Computed values

Formula, Space group, Theory, Result
Mo3Sb7, "Im-3m, No. 229", PBEsol, unit cell volume (Z = 4) 868.3 Å³; volume per atom 21.71 Å³
Hf2Ti5Al13, Pmm2, r2SCAN, volume of the conventional unit cell (Z = 1) 325.8 Å³
PbGe7, P-4m2, r2SCAN, unit cell volume (8 atoms) 199.1 Å³
W3GeSi5, I4mm, PBEsol, volume of the conventional unit cell 245.5 Å³; number of formula units Z 2; volume per atom 13.64 Å³
AgPdSb4, "P2_1/c, No. 14", r2SCAN, volume of the conventional unit cell (12 atoms) 293.6 Å³
Mn5Rh, P-62m, SevenNet-0 (machine-learned potential), unit-cell volume (Z = 1) 70.14 Å³
ordered Cs0.5Na0.5MgAs, "P4mm, No. 99", PET-MAD-S 1.6 (machine-learned potential), cell volume (6 atoms) 173.0 Å³; volume per atom 28.83 Å³
Ba2BN2I, "R-3m, No. 166", r2SCAN, "volume of the conventional unit cell (hexagonal axes, Z = 3) 490.6 Å³; volume per atom 27.26 Å³"